First-principles data

crystal; symmetry; system; method; γ_surf [J m-2]
trigonal MgTiV4O9; P-3; (01-11) facet; DFT (r2SCAN); 1.45